When LiCoVF6 (P42nm) is calculated with r2SCAN+U, the maximal altermagnetic spin-splitting energy is 0.05 eV, the mean altermagnetic band splitting is 0.009 eV and the energy gain of the most stable altermagnetic configuration over the lowest non-altermagnetic one is 1.0 meV per magnetic atom.

We ran r2SCAN+U on CoVSiO5 (Cc) and found that its maximal altermagnetic spin-splitting energy is 0.36 eV, its mean altermagnetic band splitting is 0.082 eV and its energy gain of the most stable altermagnetic configuration over the lowest non-altermagnetic one is 1.5 meV per magnetic atom.

When Ca2MnOsO6 (calcium manganese osmium oxide) (P2_1/m, monoclinic) is calculated with r2SCAN meta-GGA, the maximal altermagnetic spin-splitting energy is 0.12 eV, the mean altermagnetic band splitting is 0.018 eV and the energy gain of the most stable altermagnetic configuration over the lowest non-altermagnetic one is 13.0 meV per magnetic atom.

When beta-NaFeO2-type LiFeO2 is calculated with r2SCAN meta-GGA, the maximal altermagnetic spin-splitting energy is 0.13 eV, the mean altermagnetic band splitting is 0.020 eV and the energy gain of the most stable altermagnetic configuration over the lowest non-altermagnetic one is 72.0 meV per magnetic atom.

When double perovskite Ca2CrMoO6 is calculated with r2SCAN+U, the maximal altermagnetic spin-splitting energy is 0.08 eV, the mean altermagnetic band splitting is 0.018 eV and the energy gain of the most stable altermagnetic configuration over the lowest non-altermagnetic one is 7.3 meV per magnetic atom.

When MnFeF6 (manganese iron fluoride) (C2/c, monoclinic) is calculated with r2SCAN+U, the maximal altermagnetic spin-splitting energy is 0.33 eV.

When MgFe3O2(PO4)2 (P2_1/c, monoclinic) is calculated with r2SCAN+U, the maximal altermagnetic spin-splitting energy is 0.13 eV, the mean altermagnetic band splitting is 0.018 eV and the energy gain of the most stable altermagnetic configuration over the lowest non-altermagnetic one is 1.7 meV per magnetic atom.

We ran r2SCAN+U on Cr3O4 (chromium oxide) (I4_1/amd, tetragonal) and found that its maximal altermagnetic spin-splitting energy is 0.14 eV and its mean altermagnetic band splitting is 0.030 eV.

When Ni2TiO4 (nickel titanium oxide) (Cmmm, orthorhombic) is calculated with r2SCAN meta-GGA, the maximal altermagnetic spin-splitting energy is 0.30 eV, the mean altermagnetic band splitting is 0.051 eV and the energy gain of the most stable altermagnetic configuration over the lowest non-altermagnetic one is 0.0 meV per magnetic atom.

We ran r2SCAN+U on ZnMnCl4 (Fdd2) and found that its maximal altermagnetic spin-splitting energy is 0.46 eV, its mean altermagnetic band splitting is 0.069 eV and its energy gain of the most stable altermagnetic configuration over the lowest non-altermagnetic one is 2.1 meV per magnetic atom.

We ran r2SCAN+U on TiRuO4 (Pbcn) and found that its maximal altermagnetic spin-splitting energy is 0.40 eV, its mean altermagnetic band splitting is 0.064 eV and its energy gain of the most stable altermagnetic configuration over the lowest non-altermagnetic one is 3.2 meV per magnetic atom.

When CrBrF2 (I4_1/amd, tetragonal) is calculated with r2SCAN+U, the maximal altermagnetic spin-splitting energy is 0.29 eV, the mean altermagnetic band splitting is 0.040 eV and the energy gain of the most stable altermagnetic configuration over the lowest non-altermagnetic one is 10.2 meV per magnetic atom.

When GaRuO4 (gallium ruthenium oxide) (I4_1md, tetragonal) is calculated with r2SCAN+rVV10, the maximal altermagnetic spin-splitting energy is 0.69 eV, the mean altermagnetic band splitting is 0.150 eV and the energy gain of the most stable altermagnetic configuration over the lowest non-altermagnetic one is 23.8 meV per magnetic atom.

When MnSbO3 (Pnma, orthorhombic) is calculated with r2SCAN+U, the maximal altermagnetic spin-splitting energy is 0.23 eV, the mean altermagnetic band splitting is 0.036 eV and the energy gain of the most stable altermagnetic configuration over the lowest non-altermagnetic one is 0.0 meV per magnetic atom.

We ran r2SCAN+U on FeTiO3 (Cc) and found that its maximal altermagnetic spin-splitting energy is 0.07 eV, its mean altermagnetic band splitting is 0.019 eV and its energy gain of the most stable altermagnetic configuration over the lowest non-altermagnetic one is 1.5 meV per magnetic atom.

When La2Co2O3Se2 (I4/mmm, tetragonal) is calculated with r2SCAN meta-GGA, the maximal altermagnetic spin-splitting energy is 0.61 eV, the mean altermagnetic band splitting is 0.069 eV and the energy gain of the most stable altermagnetic configuration over the lowest non-altermagnetic one is 0.0 meV per magnetic atom.

We ran r2SCAN meta-GGA on orthorhombic perovskite NaMnF3 and found that its maximal altermagnetic spin-splitting energy is 0.01 eV, its mean altermagnetic band splitting is 0.002 eV and its energy gain of the most stable altermagnetic configuration over the lowest non-altermagnetic one is 5.4 meV per magnetic atom.

We ran r2SCAN+rVV10 on CsCoO2 (cesium cobalt oxide) (I-42d, tetragonal) and found that its maximal altermagnetic spin-splitting energy is 0.02 eV, its mean altermagnetic band splitting is 0.004 eV and its energy gain of the most stable altermagnetic configuration over the lowest non-altermagnetic one is 112.6 meV per magnetic atom.

We ran r2SCAN+U on NiCoF5 (nickel cobalt fluoride) (C2, monoclinic) and found that its maximal altermagnetic spin-splitting energy is 0.17 eV, its mean altermagnetic band splitting is 0.024 eV and its energy gain of the most stable altermagnetic configuration over the lowest non-altermagnetic one is 2.4 meV per magnetic atom.

When KFe(CN2)2 (I-42d, tetragonal) is calculated with r2SCAN meta-GGA, the maximal altermagnetic spin-splitting energy is 0.09 eV and the energy gain of the most stable altermagnetic configuration over the lowest non-altermagnetic one is 88.7 meV per magnetic atom.

When TiWBr6 (titanium tungsten bromide) (P4_2/m, tetragonal) is calculated with r2SCAN+U+rVV10, the maximal altermagnetic spin-splitting energy is 0.42 eV, the mean altermagnetic band splitting is 0.126 eV and the energy gain of the most stable altermagnetic configuration over the lowest non-altermagnetic one is 0.1 meV per magnetic atom.

We ran r2SCAN+U+rVV10 on hexagonal RbMnCl3 (P6_3/mmc, hexagonal) and found that its maximal altermagnetic spin-splitting energy is 0.03 eV and its energy gain of the most stable altermagnetic configuration over the lowest non-altermagnetic one is 6.9 meV per magnetic atom.

We ran r2SCAN+U on TlMnCl3 (thallium manganese chloride) (Pnma, orthorhombic) and found that its maximal altermagnetic spin-splitting energy is 0.14 eV, its mean altermagnetic band splitting is 0.012 eV and its energy gain of the most stable altermagnetic configuration over the lowest non-altermagnetic one is 5.0 meV per magnetic atom.

We ran r2SCAN+rVV10 on Mn2TaAs2F3 (Cm, monoclinic) and found that its maximal altermagnetic spin-splitting energy is 0.20 eV, its mean altermagnetic band splitting is 0.052 eV and its energy gain of the most stable altermagnetic configuration over the lowest non-altermagnetic one is 3.9 meV per magnetic atom.

When MnO2 (P21/c) is calculated with r2SCAN meta-GGA, the maximal altermagnetic spin-splitting energy is 0.29 eV, the mean altermagnetic band splitting is 0.048 eV and the energy gain of the most stable altermagnetic configuration over the lowest non-altermagnetic one is 6.9 meV per magnetic atom.

We ran r2SCAN meta-GGA on LaCrS3 (lanthanum chromium sulfide) (Pnma, orthorhombic) and found that its maximal altermagnetic spin-splitting energy is 0.20 eV, its mean altermagnetic band splitting is 0.026 eV and its energy gain of the most stable altermagnetic configuration over the lowest non-altermagnetic one is 1.3 meV per magnetic atom.

We ran r2SCAN+U on VBr2Cl (Fddd, orthorhombic) and found that its maximal altermagnetic spin-splitting energy is 0.14 eV, its mean altermagnetic band splitting is 0.032 eV and its energy gain of the most stable altermagnetic configuration over the lowest non-altermagnetic one is 2.6 meV per magnetic atom.

When CrSbO4 (I4_1md, tetragonal) is calculated with r2SCAN+U, the maximal altermagnetic spin-splitting energy is 0.40 eV, the mean altermagnetic band splitting is 0.073 eV and the energy gain of the most stable altermagnetic configuration over the lowest non-altermagnetic one is 3.9 meV per magnetic atom.

When RbRuIO6 (Imma, orthorhombic) is calculated with r2SCAN meta-GGA, the maximal altermagnetic spin-splitting energy is 0.26 eV, the mean altermagnetic band splitting is 0.038 eV and the energy gain of the most stable altermagnetic configuration over the lowest non-altermagnetic one is 2.8 meV per magnetic atom.

We ran r2SCAN meta-GGA on Mn2Cu2AsP (C222, orthorhombic) and found that its maximal altermagnetic spin-splitting energy is 0.60 eV, its mean altermagnetic band splitting is 0.143 eV and its energy gain of the most stable altermagnetic configuration over the lowest non-altermagnetic one is 10.5 meV per magnetic atom.

We ran r2SCAN meta-GGA on RbMn2AsTe (I4mm, tetragonal) and found that its maximal altermagnetic spin-splitting energy is 0.80 eV, its mean altermagnetic band splitting is 0.318 eV and its energy gain of the most stable altermagnetic configuration over the lowest non-altermagnetic one is 2.1 meV per magnetic atom.

We ran r2SCAN+U+rVV10 on Rh2O3(II)-type Fe2O3 and found that its maximal altermagnetic spin-splitting energy is 0.27 eV, its mean altermagnetic band splitting is 0.044 eV and its energy gain of the most stable altermagnetic configuration over the lowest non-altermagnetic one is 43.7 meV per magnetic atom.